{"compound": "Mn5Co3", "space_group": "I4/mmm", "method": "MACE-MPA-0 (machine-learned potential)", "cell volume V (Z = 2) [Å³]": 173.4, "volume per atom [Å³]": 10.84}
{"compound": "Mg2AlInP2O10", "space_group": "P21", "method": "r2SCAN meta-GGA", "cell volume V [Å³]": 422.6, "number of formula units Z": 2}
{"compound": "LaY3Zr4O14", "space_group": "R-3m", "method": "DFT (PBE)", "cell volume V (hexagonal axes, 66 atoms) [Å³]": 900.8, "volume per atom [Å³]": 13.65}
{"compound": "KBiO2", "space_group": "C2/c", "method": "r2SCAN meta-GGA", "cell volume V [Å³]": 305.8, "number of atoms in the cell": 16}